When ZrTi2O (space group Imma) is calculated with LDA (remark: doubtful: the cells may differ in a second way, such as a distortion that only some of them made, so their differences needn't come from the stated change), the volume of the conventional unit cell is 225.9 Å³ and the number of atoms in the cell is 16. When AlZr2B3 (space group P-3m1, no. 164) is calculated with r2SCAN, the volume of the conventional unit cell is 152.6 Å³ and the number of formula units Z is 2. We ran r2SCAN on Mo2TiSi6 (space group C222, no. 21) and found that its volume of the conventional unit cell (18 atoms) is 243.2 Å³. When Nb5Cu (space group P4/mmm) is calculated with r2SCAN, the volume of the conventional unit cell is 101.8 Å³ and the number of atoms in the cell is 6. When ScGaN2 (space group P3m1) is calculated with SevenNet-0 (machine-learned potential), the volume of the conventional unit cell is 53.04 Å³, the number of atoms in the cell is 4 and the volume per atom is 13.26 Å³. We ran r2SCAN on BiInK2I6 (space group R3, no. 146) and found that its volume of the conventional unit cell (hexagonal axes, Z = 3) is 1422 Å³ and its volume per atom is 47.42 Å³. We ran SevenNet-l3i5 (machine-learned potential) on AlLu2ScO6 (space group R3, no. 146) and found that its volume of the conventional unit cell (hexagonal axes, 30 atoms) is 355.7 Å³ and its volume per atom is 11.86 Å³. We ran PBEsol on Al2CaTe4 (space group I422, no. 97) and found that its volume of the conventional unit cell is 424.3 Å³ and its number of atoms in the cell is 14.